With r2SCAN+rVV10, we obtain for trigonal Y$_2$SiI$_2$ (space group P$\bar{3}$m1, trigonal) an energy above hull of 0.0 meV/atom, a cohesive energy of 4.63 eV/atom, a density of 4.71 g/cm³ and a formation energy with spin-orbit coupling of -1.339 eV/atom.
Experimentally, ZnSiO3 (amorphous) has a density of 3.86 g/cm³ (glass). Calculations on ZnSiO3 (space group Ibam) with DFT-r2SCAN yield an energy above hull of 39 meV/atom, a cohesive energy of 5.38 eV/atom and a density of 3.80 g/cm³.
Calculations on triclinic C$_{13}$H$_{16}$AgClN$_2$ (space group P$\bar{1}$, triclinic) with r2SCAN+rVV10 yield an energy above hull of 175 meV/atom, a cohesive energy of 4.68 eV/atom and a density of 1.77 g/cm³.
Calculations on hexagonal NaBC (space group P$\bar{6}$m2, hexagonal) with DFT-r2SCAN yield an energy above hull of 27 meV/atom, a cohesive energy of 5.07 eV/atom and a density of 2.68 g/cm³.
Calculations on orthorhombic barium copper selenide BaCu$_2$Se$_2$ (space group Fddd, orthorhombic) with DFT-r2SCAN yield an energy above hull of 62 meV/atom, a cohesive energy of 3.97 eV/atom and a density of 6.17 g/cm³.
With DFT-r2SCAN, we obtain for zircon-type ErAsO$_4$ (remark: 4f levels left out) an energy above hull of 0.0 meV/atom and a density of 6.65 g/cm³.
As measured, K2S (C1 (antifluorite), Fm-3m) has a density of 1.805 g/cm³. As measured, K2S (Fm-3m) has a cohesive energy of 199.9 kcal/mol. Calculations on hexagonal dipotassium sulfide (K$_2$S) (space group P6$_3$/mmc, hexagonal) with r2SCAN+rVV10 yield an energy above hull of 41 meV/atom, a cohesive energy of 2.87 eV/atom and a density of 2.21 g/cm³.
When Cs2SbBr5 (phase not stated) is measured, the formation enthalpy is -264.5 kcal/mol (298 K). Calculations on tetragonal Cs$_2$SbBr$_5$ (space group I4mm, tetragonal) with r2SCAN+rVV10 yield an energy above hull of 27 meV/atom, a cohesive energy of 2.88 eV/atom, a density of 4.18 g/cm³ and a formation energy with spin-orbit coupling of -1.405 eV/atom.
With DFT-r2SCAN, we obtain for rhombohedral thallium bismuth niobium oxide TlBi$_2$NbO$_6$ (space group R3, rhombohedral) an energy above hull of 77 meV/atom, a cohesive energy of 4.75 eV/atom, a density of 7.75 g/cm³ and a formation energy with spin-orbit coupling of -1.632 eV/atom.
As measured, VF3 (hexagonal, R-3c) has a density of 3.363 g/cm³. Calculations on tetragonal vanadium trifluoride (VF$_3$) (space group I4$_1$/a, tetragonal) with r2SCAN+U yield an energy above hull of 15 meV/atom and a density of 2.57 g/cm³.
In the lab, GeS2 (orthorhombic, Fdd2) shows a density of 3.01 g/cm³ (298 K). In the lab, GeS2 (phase not stated) shows a cohesive energy of 3.63 eV per atom (heats of formation). With DFT-r2SCAN, we obtain for tetragonal germanium(IV) sulfide (GeS$_2$) (space group I$\bar{4}$2d, tetragonal) an energy above hull of 7 meV/atom, a cohesive energy of 3.66 eV/atom and a density of 3.13 g/cm³.
Calculations on triclinic Cu$_4$P$_3$Se$_4$ (space group P$\bar{1}$, triclinic) with DFT-r2SCAN yield an energy above hull of 7 meV/atom, a cohesive energy of 3.45 eV/atom and a density of 4.98 g/cm³.
With DFT-r2SCAN, we obtain for triclinic Rb$_2$Np$_3$O$_{14}$Te$_2$ (space group P$\bar{1}$, triclinic) an energy above hull of 0.0 meV/atom, a cohesive energy of 5.22 eV/atom, a density of 6.02 g/cm³ and a formation energy with spin-orbit coupling of -2.426 eV/atom.
With r2SCAN+rVV10, we obtain for rhombohedral cesium thallium scandium iodide Cs$_2$TlScI$_6$ (space group R$\bar{3}$, rhombohedral) an energy above hull of 33 meV/atom, a cohesive energy of 3.12 eV/atom, a density of 4.68 g/cm³ and a formation energy with spin-orbit coupling of -1.409 eV/atom.
With r2SCAN+rVV10, we obtain for monoclinic cesium silver gold selenide CsAgAu$_2$Se$_2$ (space group C2/m, monoclinic) an energy above hull of 10 meV/atom, a cohesive energy of 3.32 eV/atom, a density of 7.39 g/cm³ and a formation energy with spin-orbit coupling of -0.479 eV/atom.
Calculations on rhombohedral thallium silver molybdenum chloride Tl$_2$AgMoCl$_6$ (space group R$\bar{3}$m, rhombohedral) with r2SCAN+U+rVV10 yield an energy above hull of 10 meV/atom, a density of 5.13 g/cm³ and a formation energy with spin-orbit coupling of -1.079 eV/atom.
Calculations on C11H12N4O8Zn2 (space group P-1) with r2SCAN+rVV10 yield an energy above hull of 159 meV/atom, a cohesive energy of 4.86 eV/atom and a density of 2.22 g/cm³.
Calculations on Pa(SO4)2I (space group P-3m1) with DFT-r2SCAN yield an energy above hull of 54 meV/atom, a cohesive energy of 4.85 eV/atom, a density of 4.53 g/cm³ and a formation energy with spin-orbit coupling of -1.839 eV/atom.
With r2SCAN+rVV10, we obtain for triclinic C$_{15}$H$_{13}$ClN$_2$O$_2$ (space group P$\bar{1}$, triclinic) an energy above hull of 284 meV/atom, a cohesive energy of 5.03 eV/atom and a density of 1.50 g/cm³.
Calculations on tetragonal barium palladium fluoride BaPd$_2$F$_6$ (space group I4/mmm, tetragonal) with DFT-r2SCAN yield an energy above hull of 72 meV/atom, a cohesive energy of 4.00 eV/atom and a density of 5.37 g/cm³.
Calculations on tetragonal strontium gold bromide SrAu$_2$Br$_8$ (space group I422, tetragonal) with r2SCAN+rVV10 yield an energy above hull of 17 meV/atom, a cohesive energy of 2.72 eV/atom, a density of 5.45 g/cm³ and a formation energy with spin-orbit coupling of -0.770 eV/atom.
With DFT-r2SCAN, we obtain for SrHf7O15 (space group P-1) an energy above hull of 73 meV/atom, a cohesive energy of 7.56 eV/atom, a density of 9.47 g/cm³ and a formation energy with spin-orbit coupling of -3.691 eV/atom.
With DFT-r2SCAN, we obtain for hexagonal Hg$_2$NaO$_2$Br (space group P6$_2$22, hexagonal) an energy above hull of 0.0 meV/atom, a cohesive energy of 2.41 eV/atom, a density of 7.23 g/cm³ and a formation energy with spin-orbit coupling of -0.915 eV/atom.
With DFT-r2SCAN, we obtain for tetragonal YGdSe$_2$F$_2$ (space group P4mm, tetragonal) an energy above hull of 20 meV/atom, a cohesive energy of 5.67 eV/atom and a density of 6.79 g/cm³.